Formula  Space group  Method  Unit cell volume (Z = 1) [Å³]
Ga8NP7  P-4m2  r2SCAN meta-GGA  302.9